{"compound": "CaIn4", "space_group": "No. 12", "method": "DFT-r2SCAN", "cohesive energy per atom [eV per atom]": 2.68, "DOS at E_F [per eV per atom]": 0.27, "γ_band [mJ/(mol K²)]": 3.25, "volumetric mass density [g cm⁻³]": 6.02}
{"compound": "Cr5RuRh6", "space_group": "No. 71", "method": "DFT-r2SCAN", "cohesive energy per atom [eV per atom]": 4.83, "DOS at E_F [per eV per atom]": 0.91, "γ_band [mJ/(mol K²)]": 25.7, "volumetric mass density [g cm⁻³]": 9.98}